First-principles data

Crystal & Space group & Theory & Result \\
\hline
BeB2C2 & Imm2, no. 44 & r2SCAN & unit cell volume 156.8 Å³; number of atoms in the cell 20 \\
BiMnSbO6 & P-31c, no. 163 & r2SCAN+U & unit cell volume (Z = 2) 227.9 Å³ \\
ordered In0.8Al0.2As & I-4m2, no. 119 & PET-OMat-S+D3(BJ) (machine-learned potential) & unit cell volume (20 atoms) 545.9 Å³ \\
Sc6CoZn5 & Cmmm, no. 65 & r2SCAN & unit cell volume (24 atoms) 432.5 Å³; volume per atom 18.02 Å³ \\
KCu3O4 & C2/m & r2SCAN & unit cell volume (Z = 2) 255.7 Å³; volume per atom 15.98 Å³ \\
WAlS4 & Cmmm, no. 65 & HISS & unit cell volume 225.2 Å³; number of atoms in the cell 12 \\
MgLaYAl & F-43m, no. 216 & LDA & unit cell volume 403.6 Å³; number of atoms in the cell 16 \\
Cd3SeTe2 & I-4m2 & PBEsol & unit cell volume 381.9 Å³; number of atoms in the cell 12 \\
zabuyelite (Li2CO3) & - & PBE & unit cell volume 242.3 Å³; number of formula units Z 4 \\
Ti3CN2 & C2/m & PET-OMAD-S (machine-learned potential) & unit cell volume 227.1 Å³; number of atoms in the cell 24 \\
ScTcRuSb & F-43m, no. 216 & r2SCAN & unit cell volume (16 atoms) 260.8 Å³; volume per atom 16.30 Å³ \\
Mg6AgSn & P4/mmm, no. 123 & HSE03 & unit cell volume (Z = 1) 172.0 Å³ \\
Ru7B3 & P63mc, no. 186 & r2SCAN & unit cell volume 227.5 Å³; number of formula units Z 2; volume per atom 11.38 Å³ \\
Sc3AlN & P63/mmc, no. 194 & PBEsol & unit cell volume 172.7 Å³; number of formula units Z 2 \\
Lu2Pd5B4 & Fmmm, no. 69 & HSEsol+SOC & unit cell volume 576.8 Å³; number of formula units Z 4; volume per atom 13.11 Å³ \\
KH3Se2O6 & Pbcn, no. 60 & vdW-DF3-opt2 & unit cell volume (48 atoms) 614.4 Å³; volume per atom 12.80 Å³ \\